Computed values

1. Hg2O4U in R-3m: r2SCAN+rVV10 formation energy -1.98 eV/atom
2. RbYO2 in R-3m: r²SCAN formation energy -2.96 eV/atom
3. Al2PN in P-4m2: r2SCAN+rVV10 formation energy -0.91 eV/atom
4. BiLi3S4 in I-42m: HSE formation energy -0.81 eV/atom
5. InO4Sb in P2/c: r²SCAN formation energy -1.71 eV/atom
6. CHfNTi in P4/mmm: GGA-PBE formation energy -1.36 eV/atom
7. CPb5Tl2Zr2 in P-3m1: r²SCAN formation energy -0.24 eV/atom
8. Fe12GaGe11Sc2 in P-6m2: GGA-PBE formation energy -0.30 eV/atom
9. BaMg2P2 in P-3m1: GGA-PBEsol formation energy -0.96 eV/atom
10. Cr3CsO8 in C2/m: r²SCAN formation energy -2.08 eV/atom
11. Br4CsI2NaPd in I-4m2: PET-MAD-S 1.6 (machine-learned potential) formation energy -1.08 eV/atom
12. Li2Ti4N5 in P-3m1: GGA-PBEsol formation energy -1.57 eV/atom